| Formula | Symmetry | Case | observed | Functional | Remark | Result |
|---|---|---|---|---|---|---|
| Ca2BN | C2/m | - | - | DFT (r2SCAN) | - | theoretical VBM–CBM gap 0.00 eV |
| Al in place of Si at the interface of CoSi2(001) on Si(001), sevenfold | - | 0.84×10¹⁴ per cm² | - | DFT (r2SCAN) | another sort of site lies lower; the contact is strongly strained; an idealized interface; this method failed its lab check | E_seg (from bulk Si) -1.01 eV; segregation energy from bulk CoSi2 -0.14 eV |
| NaAg2InCl6 | R3 | - | - | r²SCAN+D3(BJ) | - | frequency of the lowest Γ-point optical mode (negative values denote imaginary frequencies) 39.44 1/cm; mean electronic dielectric constant ε_∞ 3.396; orientationally averaged refractive index in the long-wavelength limit 1.843 |
| Sb2I2F11 | C2 | - | - | r²SCAN+rVV10 | - | partial DOS of Sb 5s states at E_F per eV and Sb atom 0.001; partial DOS of Sb 5p states at E_F per eV and Sb atom 0.001; partial DOS of I 5p states at E_F per eV and I atom 1.29; partial DOS of F 2p states at E_F per eV and F atom 0.006 |
| LaIrIn4 | Cmcm | - | - | DFT (r2SCAN) | - | density 9.16 g/cm^3; energy above the lowest-energy combination of other phases -4 meV atom⁻¹; crystal binding energy relative to isolated atoms 4.02 eV/atom; DOS at E_F 0.34 per eV per atom |
| InP/In0.5625Al0.4375As0.75P0.25 heterojunction, strained to InP (001) | - | - | - | HSE06 + spin-orbit coupling | - | conduction band offset of In0.5625Al0.4375As0.75P0.25 with respect to InP 0.242 eV; valence band offset of InP with respect to In0.5625Al0.4375As0.75P0.25 -0.146 eV; theoretical bandgap of InP 1.384 eV; theoretical bandgap of In0.5625Al0.4375As0.75P0.25 1.480 eV |
| Fm-3m Cu(100) on Pm-3n V3Sb(100) | - | - | - | r²SCAN+rVV10 | - | ideal work of separation 3.15 J/m²; minimum distance across the interface d_min 2.54 Å; ΔΦ (Cu relative to V3Sb) 0.560 eV |
| NiCuSb2 | P-3m1 | - | - | DFT (r2SCAN) | - | N(E_F) 0.35 per eV per atom |
| C6H12N2PdS4 | P-1 | at 1.5 GPa | - | HSE06+D3 | - | theoretical smallest direct gap 3.521 eV |
| 6H-SiC | P63mc | - | hole mass = 1 m_e (6H, p-type, Hall measurements) | GLLB-SC | doubtful: the result may have an error that comes from the set-up or the analysis | reciprocal of the direction-averaged inverse hole effective mass 0.632 mₑ |
| CaBi2HfO6 | R3 | - | - | DFT (r2SCAN) | signs depend on the cell's orientation | frequency-doubling coefficient d31 6.97 pm/V; frequency-doubling coefficient d33 5.12 pm/V; frequency-doubling coefficient d22 2.75 pm/V; frequency-doubling coefficient d11 2.10 pm/V |
| Rb2CoNpO6 | I4/mmm | - | - | r²SCAN+U shifted to the HSE06 gap | - | refractive index at 589 nm (E ⊥ c) 2.71; index of refraction along c at a wavelength of 589 nm 2.00 |
| Ti4CN | P21/c | - | - | r²SCAN+DMFT at 600 K with a fixed double counting, paramagnetic | - | paramagnetic DMFT band gap 0.0 eV; effective mass enhancement from dynamical mean-field theory 1.15; DMFT Sommerfeld coefficient per mole of formula units 8.7 mJ/(mol K²); largest unscreened (instantaneous) local moment along one axis within DMFT 1.56 Bohr magnetons; maximum persistent local magnetic moment along one axis in the paramagnetic state (DMFT) 0.08 Bohr magnetons |
| Ca2ScO3 | Immm | - | - | HSE12 | - | volume per atom 12.5 Å3/atom |
| NiPdCl6 | P-31c | - | - | r²SCAN+U+rVV10 | - | convex hull distance ΔE_hull 0.0 meV atom⁻¹; density 3.59 g/cm^3 |
| BaPb2Te2Se | Immm | on the lattice of SrPb2Te2Se | - | DFT-PBEsol | - | Debye temperature Θ_D from the average sound velocity 173.6 K |